Computed values

When a neutral Ba vacancy in BaNb4O6 in P4/mmm (Ba-rich) is calculated with r²SCAN, the unrelaxed E_form is 4.98 eV and the net moment change is 0.0 Bohr magnetons.
We ran r²SCAN on the neutral V_Pd defect in TbPd2Ge2 in I4/mmm (at the Pd-rich extreme) and found that its unrelaxed E_form is 1.52 eV and its change in total magnetic moment excluding 4f moments is 0.0 Bohr magnetons.